PtNi3Cu3Al (space group R3m, rhombohedral) / HSE06 / energy of formation: -0.13 eV/atom
AcInIO6 (space group P312) / r2SCAN / field gradient Vzz (I): 1.28 ×10²¹ V/m² / field gradient's asymmetry (I): 0.00 / quadrupole coupling size (I): 21.2 MHz / highest NQR line (I): 6.37 MHz / field gradient Vzz (O): 10.6 ×10²¹ V/m² / field gradient's asymmetry (O): 0.49
Zr2O(AsO4)2 (space group Cmce, orthorhombic) / r2SCAN (remark: without LO-TO splitting) / top optical phonon: 1047 cm-1
RbK2Br3 (space group Immm, orthorhombic) / r2SCAN+rVV10 / energy of formation: -1.98 eV/atom
Sc3Rh (space group Immm, orthorhombic) / r2SCAN / unscreened plasma energy of free electrons: 4.03 eV / least unscreened plasma energy over polarisations: 3.61 eV / lowest plasmon: 13.11 eV / plasmonic quality −ε1/ε2 at 633 nm: 0.07 / sunlight absorbed by an opaque piece: 45 % / daylight through a 10 nm film: 32 %
Cs3NdNb2O8 (space group P-3m1) / r2SCAN / mean electron mass: 0.94 m_e
Ca2AsI (0001)/SrCuAs (11-20) stack / r2SCAN+rVV10 with HSE06 band edges / valence offset (film less substrate): -1.71 eV / conduction offset (film less substrate): -0.13 eV
TlNiVBr6 (space group C2) / r2SCAN+U+rVV10 / sizes of spin moments (with spin-orbit coupling, Ni): 1.62 μB / sizes of spin moments (with spin-orbit coupling, V): 1.85 μB
CuZrTiO5 (space group P212121) / r2SCAN+U / mean field temperature: 49 K / Curie Weiss temperature: -52 K / magnon bandwidth: 27 meV / fastest magnon speed: 14 km/s
Na6MgF8 (space group Fm-3m, cubic) / r2SCAN shifted to the HSE06 gap / onset of direct absorption at 10 per μm: 9.09 eV / direct absorption at 589 nm: 0.00 per μm / efficiency of an ideal solar cell 0.5 μm thick by direct absorption: 0.0 %
SiC (space group P63mc, hexagonal), diffusion of the Te_Si-V_Si complex, 4H, +1 charge state, unpaired electrons: 1 / HSE06 / migration barrier (within the (0 0 1) plane): 6.13 eV / top of the highest hop in which the guest moves: 5.21 eV
P-6m2 WN(10-10) on R-3m CdCN2(01-12) / r2SCAN+rVV10 (remark: this method failed a lab check: work of separation) / work of separation: 0.704 J/m²